First-principles data

cubic Ge₆Ir₇Mn₄ in Im3̄m, no. 229 was studied in DFT (r2SCAN), where its interband ε2 (3 eV) equals 19 and its interband ε2 (5 eV) equals 8.8. Within DFT (r2SCAN), MgTiIr2 in P4/mmm is found to have an interband ε2 (3 eV) of 18 and an interband ε2 (5 eV) of 15. Within DFT (r2SCAN), orthorhombic GeTi in Cmcm, no. 63 is found to have an interband ε2 (3 eV) of 11 and an interband ε2 (5 eV) of 16. tetragonal GeMg₂Rh₄Zr in P4/mmm, no. 123 was studied in DFT (r2SCAN), where its interband ε2 (3 eV) equals 14 and its interband ε2 (5 eV) equals 12. Within DFT (r2SCAN), NbCrSi4 in C2/m is found to have an interband ε2 (3 eV) of 18 and an interband ε2 (5 eV) of 27. hexagonal Cu₂Mg₃RhY₃ in P6̄2m, no. 189 was studied in DFT (r2SCAN), where its interband ε2 (0.5 eV) equals 93, its interband ε2 (0.75 eV) equals 61, its interband ε2 (1 eV) equals 37, its interband ε2 (1.25 eV) equals 17, its interband ε2 (1.5 eV) equals 16 and its interband ε2 (2 eV) equals 13. Within DFT (r2SCAN), tetragonal ordered Sr₀.₈Ca₀.₂Au in P4/mmm, no. 123 is found to have an interband ε2 (0.5 eV) of 11, an interband ε2 (0.75 eV) of 5.5, an interband ε2 (1 eV) of 4.5, an interband ε2 (1.25 eV) of 4.5, an interband ε2 (1.5 eV) of 4.4 and an interband ε2 (2 eV) of 4.1. Ni2Cu5Zn5 in C2/m was studied in DFT (r2SCAN), where its interband ε2 (3 eV) equals 9.6 and its interband ε2 (5 eV) equals 7.3.